First-principles data

SnSr₂SbAs (P2₁/m) / r²SCAN+rVV10 / nearest-neighbour bond length d(Sn–As) 2.71 Å / nearest-neighbour bond length d(Sn–Sb) 2.89 Å / nearest-neighbour bond length d(Sr–As) 3.01 Å
SmKS₂ (R-3m) / r²SCAN+rVV10 / nearest-neighbour bond length d(Sm–S) 2.82 Å / nearest-neighbour bond length d(K–S) 3.18 Å
ReHg₂Br₈ (C2/m) / r²SCAN+rVV10 / nearest-neighbour bond length d(Re–Br) 2.51 Å / nearest-neighbour bond length d(Hg–Br) 2.70 Å
CoPO₄ (I-4) / r²SCAN+U / nearest-neighbour bond length d(P–O) 1.54 Å / nearest-neighbour bond length d(Co–O) 1.85 Å
C₁₀H₈AgClN₂ (C2/c) / r²SCAN+rVV10 / nearest-neighbour bond length d(C–H) 1.08 Å / nearest-neighbour bond length d(C–N) 1.34 Å / nearest-neighbour C–C distance 1.38 Å / nearest-neighbour bond length d(Ag–N) 2.27 Å / nearest-neighbour bond length d(H–Cl) 2.58 Å
Rb5GdCr4O16 (P2/m) / r²SCAN / nearest-neighbour bond length d(Cr–O) 1.60 Å / nearest-neighbour bond length d(Gd–O) 2.31 Å / nearest-neighbour bond length d(Rb–O) 2.72 Å
MgCu2Au (Pmmn) / r²SCAN / nearest-neighbour bond length d(Cu–Au) 2.65 Å / nearest-neighbour bond length d(Mg–Cu) 2.72 Å
Sr2Pb2SmCu3O8 (P4/mmm) / r²SCAN+U / nearest-neighbour bond length d(Cu–O) 1.86 Å / nearest-neighbour bond length d(Pb–O) 2.14 Å / nearest-neighbour bond length d(Sm–O) 2.44 Å / nearest-neighbour bond length d(Sr–O) 2.57 Å
Bi₂AcNa₃S₆ (C2/m) / r²SCAN+rVV10 / nearest-neighbour bond length d(Bi–S) 2.83 Å / nearest-neighbour bond length d(Na–S) 2.84 Å / nearest-neighbour bond length d(Ac–S) 2.96 Å
Ru₃HfSc₂Si₃ (Amm2) / r²SCAN / nearest-neighbour bond length d(Ru–Si) 2.42 Å / nearest-neighbour bond length d(Sc–Si) 2.69 Å / nearest-neighbour bond length d(Hf–Si) 2.70 Å
PbInSeI (R3m) / r²SCAN+rVV10 / nearest-neighbour bond length d(Pb–Se) 3.00 Å / nearest-neighbour bond length d(In–Se) 3.11 Å / nearest-neighbour bond length d(Pb–I) 3.33 Å
Zn₂Mg₉Sr (I4₁/amd) / r²SCAN / nearest-neighbour bond length d(Mg–Zn) 2.87 Å / nearest-neighbour bond length d(Sr–Mg) 3.71 Å
HfSrSi₂O₇ (C2) / r²SCAN / nearest-neighbour bond length d(Si–O) 1.61 Å / nearest-neighbour bond length d(Hf–O) 2.05 Å / nearest-neighbour bond length d(Sr–O) 2.39 Å
IrFeTe₄ (P2₁/c) / r²SCAN / nearest-neighbour bond length d(Ir–Te) 2.68 Å / nearest-neighbour bond length d(Fe–Te) 2.69 Å
Sn₂In₃IrSc₃ (P-62m) / r²SCAN / nearest-neighbour bond length d(Ir–In) 2.76 Å / nearest-neighbour bond length d(Sc–Ir) 2.81 Å / nearest-neighbour bond length d(In–Sn) 2.86 Å
Rb₄O₆ (P1) / r²SCAN / nearest-neighbour O–O distance 1.37 Å / nearest-neighbour bond length d(Rb–O) 2.76 Å
Gd₂Te₄O₁₁ (C2/c) / r²SCAN / nearest-neighbour bond length d(Te–O) 1.84 Å / nearest-neighbour bond length d(Gd–O) 2.30 Å
In₂PtZr (Cmcm) / r²SCAN / nearest-neighbour bond length d(Pt–In) 2.70 Å / nearest-neighbour bond length d(Zr–Pt) 2.99 Å
Mo₃Nb₂Ta₂ (R-3m) / r²SCAN / nearest-neighbour Mo–Mo distance 2.77 Å / nearest-neighbour bond length d(Nb–Mo) 2.78 Å / nearest-neighbour bond length d(Ta–Mo) 2.78 Å
Li3AgZr2S6 (C2/m) / r²SCAN / nearest-neighbour bond length d(Zr–S) 2.41 Å / nearest-neighbour bond length d(Li–S) 2.57 Å / nearest-neighbour bond length d(Ag–S) 2.72 Å
InPO₄ (Pnma) / r²SCAN / nearest-neighbour bond length d(P–O) 1.52 Å / nearest-neighbour bond length d(In–O) 2.06 Å
Li2NH (Pnma) / r²SCAN / nearest-neighbour bond length d(N–H) 1.03 Å / nearest-neighbour bond length d(Li–N) 1.96 Å
IrCaO₃ (R-3) / r²SCAN / nearest-neighbour bond length d(Ir–O) 2.01 Å / nearest-neighbour bond length d(Ca–O) 2.26 Å
Ni₄ErAs₂ (P4₂/mnm) / r²SCAN / nearest-neighbour bond length d(Ni–As) 2.37 Å / nearest-neighbour bond length d(Er–As) 2.86 Å
MnBa₂TeO₆ (Fm-3m) / r²SCAN+U / nearest-neighbour bond length d(Te–O) 1.94 Å / nearest-neighbour bond length d(Mn–O) 2.17 Å / nearest-neighbour bond length d(Ba–O) 2.91 Å
CeLa₃Rb₃S₈ (R-3m) / r²SCAN+rVV10 / nearest-neighbour bond length d(Ce–S) 2.75 Å / nearest-neighbour bond length d(La–S) 2.89 Å / nearest-neighbour bond length d(Rb–S) 3.36 Å
InPd₁₅Sc₄ (P4/mmm) / r²SCAN / nearest-neighbour Pd–Pd distance 2.80 Å / nearest-neighbour bond length d(Sc–Pd) 2.80 Å / nearest-neighbour bond length d(Pd–In) 2.81 Å
Cu2Sn2Cl7 (C2/m) / r²SCAN+rVV10 / nearest-neighbour bond length d(Cu–Cl) 2.24 Å / nearest-neighbour bond length d(Sn–Cl) 2.74 Å
La4CTe2S (P2/m) / r²SCAN+rVV10 / nearest-neighbour bond length d(La–C) 2.73 Å / nearest-neighbour bond length d(La–S) 2.94 Å / nearest-neighbour bond length d(La–Te) 3.18 Å
Au₄Pd₄Ta (I4/mmm) / r²SCAN / nearest-neighbour bond length d(Ta–Pd) 2.74 Å / nearest-neighbour bond length d(Pd–Au) 2.79 Å
BiYK₂Te₄ (P2/m) / r²SCAN+rVV10 / nearest-neighbour bond length d(Y–Te) 3.10 Å / nearest-neighbour bond length d(Bi–Te) 3.14 Å / nearest-neighbour bond length d(K–Te) 3.47 Å
NpAcNa₂O₆ (P2₁/c) / r²SCAN / nearest-neighbour bond length d(Np–O) 2.00 Å / nearest-neighbour bond length d(Na–O) 2.34 Å / nearest-neighbour bond length d(Ac–O) 2.44 Å